Simulation summary

crystal & symmetry & functional & result \\
\hline
orthorhombic Cs₂SnBrCl₃I₂ & Fmm2 & SevenNet-0 (machine-learned potential) & unit cell volume (36 atoms) 1465 Å³ \\
monoclinic NiFe₃O₅F & C2 & r²SCAN+U & unit-cell volume 822.4 Å³; number of atoms in the cell 80; volume per atom 10.28 Å³ \\
monoclinic CsCo₂₀As₆ & Cm & r2SCAN meta-GGA & unit cell volume (Z = 2) 855.9 Å³; volume per atom 15.85 Å³ \\
hexagonal Ti₄NiGaC₂ & P-6m2 & HSE12s & conventional cell volume (Z = 1) 101.5 Å³ \\